formula  symmetry  theory  result
cubic La3Te4  No. 220  LDA  cell volume (28 atoms) 843.9 Å³; volume per atom 30.14 Å³
tetragonal SnTiBa2O6  No. 123  rigid-ion Morse (force field)  cell volume 134.2 Å³; number of formula units Z 1
cubic Be16Pd4Li3Si  No. 215  r2SCAN  cell volume 227.0 Å³; number of formula units Z 1
Ga5P4Sb  I-4m2  r2SCAN  cell volume (20 atoms) 435.9 Å³
rhombohedral ZnHgTe2  No. 160  LDA  cell volume (hexagonal axes, 12 atoms) 363.3 Å³
orthorhombic rubidium metavanadate  No. 57  PBE+U  cell volume 372.8 Å³; number of formula units Z 4
monoclinic Bi3SbSeTe5  No. 8  PET-OMAD-S (machine-learned potential)  cell volume 643.2 Å³; number of atoms in the cell 20
HfPd2Te6  R-3  PBEsol  cell volume (hexagonal axes, 27 atoms) 703.5 Å³
orthorhombic Al2Ti  No. 65  SevenNet-0 (machine-learned potential)  cell volume (12 atoms) 191.9 Å³
hexagonal Cd2HgMg6  No. 189  r2SCAN  cell volume 192.2 Å³; number of atoms in the cell 9
orthorhombic InYS3  No. 62  LDA  cell volume 416.0 Å³; number of atoms in the cell 20
cubic potassium hexafluorogallate  No. 225  PET-OMat-S (machine-learned potential)  cell volume 697.7 Å³; number of atoms in the cell 40; volume per atom 17.44 Å³